[LAK] rocksalt TaC in Fm3̄m: unit cell volume = 90.69 Å³, number of atoms in the cell = 8, volume per atom = 11.34 Å³
[PBEsol] K2GeClBr5 in I4mm: unit cell volume = 533.3 Å³, number of formula units Z = 2
[PBEsol] Y₂MnRh₂ in Immm: unit cell volume = 193.3 Å³, number of atoms in the cell = 10
[LDA] CuNb in Pm-3m: unit cell volume = 28.61 Å³, number of atoms in the cell = 2
[r2SCAN] Rh₃Ir₂Sn₂P in I4mm: unit cell volume (32 atoms) = 589.1 Å³
[LAK] MgGaAlS₃Te in P1: unit cell volume (Z = 1) = 177.8 Å³
[r2SCAN] La2Pt4AuSi3 in P-4m2: unit cell volume = 190.8 Å³, number of formula units Z = 1
[LDA] NbN in I41md: unit cell volume = 83.91 Å³, number of atoms in the cell = 8
[r2SCAN+U] Fe₄OF₆ in P1̄: unit cell volume = 253.9 Å³, number of formula units Z = 2
[PET-OMat-S (machine-learned potential)] ordered Hf₀.₈₇₅Zr₀.₁₂₅Si in C2: unit cell volume = 550.7 Å³, number of atoms in the cell = 32
[r2SCAN] EuSO₄ in F4̄3m: unit cell volume (24 atoms) = 359.5 Å³, volume per atom = 14.98 Å³
[SevenNet-0 (machine-learned potential)] PdZrP₂ in P4/nmm: unit cell volume (8 atoms) = 131.1 Å³